Simulation summary

Formula; Space group; Theory; Result
SrAg₂Ga; R-3m; r2SCAN meta-GGA; "vt (polycrystal) 1.862 km/s; Debye characteristic temperature from elastic data 213.4 K"
Sc₂MnIn; P4/mmm; r2SCAN meta-GGA; "In 5p orbital occupancy per atom 2.6; centre of gravity of the occupied In 5p states with respect to the Fermi energy -2.38 eV"